Task: estimate the DFT (PBE) result for galena (lead monosulfide).
Answer: unit cell volume 216.6 Å³, number of atoms in the cell 8 and volume per atom 27.08 Å³

Q: What does DFT (PBEsol) give for Ge2SiSn (P-4m2, tetragonal)?
A: The unit cell volume is 98.39 Å³, the number of formula units Z is 1 and the volume per atom is 24.60 Å³.

Q: What does MS-PBEl give for ordered Ba0.5Ca0.5SbN (P-4m2, tetragonal)?
A: The unit cell volume (6 atoms) is 134.1 Å³.

Task: estimate the N12 result for CuHg2InS4 (Cm, monoclinic).
Answer: unit cell volume (16 atoms) 371.1 Å³

Task: estimate the DFT-LDA result for CdS2Zn (P3m1, trigonal).
Answer: unit cell volume 85.65 Å³ and number of formula units Z 1

Task: estimate the r2SCAN meta-GGA result for RuTa2 (P4/mmm, tetragonal).
Answer: unit cell volume (6 atoms) 98.76 Å³

Q: What does r²SCAN0 give for BaMgH3Br (Pnma)?
A: The unit cell volume is 430.3 Å³, the number of atoms in the cell is 24 and the volume per atom is 17.93 Å³.

Q: What does DFT (PBE) give for MgCd2Zn2O5 (C2/m)?
A: The unit cell volume (20 atoms) is 231.2 Å³.

Q: What does r2SCAN meta-GGA give for RuSb2Y (P4/nmm, tetragonal)?
A: The unit cell volume is 184.5 Å³ and the number of atoms in the cell is 8.

Q: What does DFT-LDA give for GeNi6Si (P4/mmm, tetragonal)?
A: The unit cell volume is 82.83 Å³ and the number of formula units Z is 1.

Task: estimate the MACE-MPA-0+D3(BJ) (machine-learned potential) result for KGaO2 (Pna21).
Answer: unit cell volume 249.6 Å³ and number of atoms in the cell 16

Task: estimate the r2SCAN meta-GGA result for ThFe2SnC (Cmcm).
Answer: unit cell volume (20 atoms) 344.0 Å³

Q: What does SevenNet-0 (machine-learned potential) give for Au8NbTa (Cmmm, orthorhombic) (remark: doubtful: it relaxed to a cell whose proportions differ from the given one's by over 8%)?
A: The unit cell volume is 364.0 Å³, the number of formula units Z is 2 and the volume per atom is 18.20 Å³.

Task: estimate the HSE06 hybrid DFT result for NiSi2Y6 (P-62m, hexagonal).
Answer: unit cell volume (9 atoms) 224.1 Å³ and volume per atom 24.90 Å³

Q: What does r2SCAN meta-GGA give for Zn4STe2Se (Pmm2)?
A: The unit cell volume is 197.4 Å³ and the number of atoms in the cell is 8.

Q: What does PET-OMAD-S (machine-learned potential) give for wurtzite mercury(II) sulfide?
A: The unit cell volume (Z = 2) is 101.3 Å³.